Computed values

r2SCAN+rVV10 gives Mn2PoTe in P-6m2 a net magnetic moment of 0.00 μB/formula unit.

r2SCAN+rVV10 predicts that Rb2Sn2O5 in C2/m has a net magnetic moment of 0.00 μB/formula unit.

r2SCAN+U gives Ce5V2O12 in P1 a net magnetic moment of 6.00 μB/formula unit.

r2SCAN predicts that CrS2 in Fd-3m has a net magnetic moment of 2.11 μB/formula unit.

r2SCAN gives LiMgMn2Te4 in I-4 a net magnetic moment of 9.00 μB/formula unit.

HSE06 gives BaLaFeNbO6 in Cm (remark: another spin order may be lower) a net magnetic moment of 4.0 μB/formula unit.

r2SCAN gives Mg3Fe2H14 in P-4m2 a net magnetic moment of 0.00 μB/formula unit.

PBEsol predicts that Sc5SiTe5 in C2/m has a net magnetic moment of 0.00 μB/formula unit.

r2SCAN predicts that C15 CaAl2 in Fd-3m has a net magnetic moment of 0.00 μB/formula unit.

PBEsol gives ScMn2Si2 in I4/mmm (remark: other calculations of this phase find no net moment) a net magnetic moment of 3.36 μB/formula unit.

r2SCAN+rVV10 gives SrCu2Te2 in Pnma a net magnetic moment of 0.00 μB/formula unit.

r2SCAN+rVV10 predicts that CdSnSbAs in Cc has a net magnetic moment of 0.00 μB/formula unit.

PBE gives IrCo2Ni in P21/m (remark: another spin order may be lower) a net magnetic moment of 3.89 μB/formula unit.

r2SCAN+rVV10 gives Ac4Te5S in P2_1/m a net magnetic moment of 0.00 μB/formula unit.

PBEsol predicts that AgS2 in Pa-3 has a net magnetic moment of 0.00 μB/formula unit.

r2SCAN+U predicts that Li2Cu3F8 in P4_332 (remark: the magnetic order is undecided) has a net magnetic moment of 3.00 μB/formula unit.

B3LYP predicts that Pb7GaZr8O24 in P1 (remark: the magnetic order is undecided) has a net magnetic moment of 1.00 μB/formula unit.

PBEsol predicts that MnHPO4·H2O in Ama2 has a net magnetic moment of 0.00 μB/formula unit.

r2SCAN+U predicts that FeSnF4 in P21/c has a net magnetic moment of 0.00 μB/formula unit.

r2SCAN predicts that RhCo2 in P4/nmm (remark: another spin order may be lower) has a net magnetic moment of 4.45 μB/formula unit.

r2SCAN predicts that Ba2Bi3F13 in I4mm has a net magnetic moment of 0.00 μB/formula unit.

rSCAN predicts that Ti2MnFe9N3 in P-3m1 (remark: doubtful; another spin order may be lower) has a net magnetic moment of 20.66 μB/formula unit.

r2SCAN predicts that RbCu2TaSe4 in Ama2 has a net magnetic moment of 0.00 μB/formula unit.

r2SCAN+rVV10 gives CsScGeS4 in I222 a net magnetic moment of 0.00 μB/formula unit.